First-principles data

[DFT-r2SCAN] Sc₆CrGa₂ (P6̄2m): volume of the unit cell = 191.5 Å³, number of formula units Z = 1
[DFT-PBEsol] CdTe (P63/mmc): volume of the unit cell = 109.3 Å³, number of formula units Z = 2